r²SCAN+rVV10 predicts that Ag$_{2}$RbCl$_{3}$ in Immm has an energy above the convex hull of 14 meV/atom, a crystal binding energy relative to isolated atoms of 3.05 eV per atom and a ρ of 4.38 g/cc.

DFT-r2SCAN predicts that Ca$_{9}$Ge$_{3}$N$_{2}$ in P$\bar{3}$m1 (remark: metallic, and in good metals electrons carry most of the heat) has a bulk modulus divided by modulus of rigidity of 1.50, a longitudinal sound velocity v$_{L}$ of 5.38 km s⁻¹, a transverse sound velocity of 3.20 km s⁻¹, an average elastic wave velocity v$_{m}$ of 3.54 km s⁻¹, a Debye temperature of 366 K and a lower limit of lattice thermal conductivity of 0.79 W/(m·K).

DFT-r2SCAN predicts that LaGd3O4Cl4 in Amm2 has a magnetic moment of 0.58 μB/atom.

DFT-r2SCAN gives Au$_{6}$Ag$_{2}$Pd$_{3}$ in C2/m an unscreened plasma frequency of 5.74 eV, a root-mean-square Fermi velocity of 9.43 ×10⁵ m/s, a figure of merit ρ$_{0λ}$ of 14.6 ×10⁻¹⁶ Ω m², a plasma frequency along the direction where it is lowest of 5.04 eV, a maximum Drude plasma frequency of 6.76 eV and a resistivity scaling figure of merit ρλ for the best axis of 11.0 ×10⁻¹⁶ Ω m².